Simulation summary

When ZrS2 (P4_2/nmc) is calculated with GGA-PBEsol, the cell volume V (Z = 2) is 120.2 Å³ and the volume per atom is 20.03 Å³.